{"compound": "zinc-blende MgSe", "method": "r2SCAN", "magnetic moment [μB/atom]": 0.00}
{"compound": "cesium bismuth uranium sulfide (Cs2Bi2US6)", "space_group": "C2/m", "method": "r2SCAN+rVV10", "magnetic moment [μB/atom]": 0.00}
{"compound": "scandium iron oxide (Sc3FeO6)", "space_group": "R-3", "method": "HLE17", "remark": "not the ground state", "magnetic moment [μB/atom]": 0.50}
{"compound": "lanthanum manganese iridium arsenide (La2MnIr4As3)", "space_group": "P-4m2", "method": "vdW-DF", "remark": "not the ground state", "magnetic moment [μB/atom]": 0.23}
{"compound": "HfZrIr2", "space_group": "Cmcm", "method": "r2SCAN", "magnetic moment [μB/atom]": 0.00}
{"compound": "FeInF6", "space_group": "R-3", "method": "r2SCAN+U", "magnetic moment [μB/atom]": 0.00}
{"compound": "sodium silver rhodium fluoride (NaAg2RhF8)", "space_group": "P-1", "method": "r2SCAN", "magnetic moment [μB/atom]": 0.00}
{"compound": "magnesium aluminum tin nitride (MgAl3SnN5)", "space_group": "C2221", "method": "r2SCAN", "magnetic moment [μB/atom]": 0.00}
{"compound": "Co3SiAl2", "space_group": "P4/mmm", "method": "HSE06", "magnetic moment [μB/atom]": 0.31}
{"compound": "CrMoSe2S2", "space_group": "P-6m2", "method": "r2SCAN+rVV10", "magnetic moment [μB/atom]": 0.00}
{"compound": "LiReO3", "space_group": "R3c", "method": "r2SCAN", "magnetic moment [μB/atom]": 0.00}
{"compound": "haydeeite (Cu3Mg(OH)6Cl2)", "method": "r2SCAN+D4", "magnetic moment [μB/atom]": 0.17}